DFT results

Formula & Space group & Theory & Result \\
\hline
Nb₂Pd₉Te & P4/mmm & r²SCAN & interband imaginary permittivity ε″ at 3 eV 25; interband imaginary permittivity ε″ at 5 eV 8.1 \\
NiPdCuGa & I4̄m2 & r²SCAN & interband imaginary permittivity ε″ at 0.5 eV 13; interband imaginary permittivity ε″ at 0.75 eV 14; interband imaginary permittivity ε″ at 1 eV 21; interband imaginary permittivity ε″ at 1.25 eV 21; interband imaginary permittivity ε″ at 1.5 eV 19; interband imaginary permittivity ε″ at 2 eV 14 \\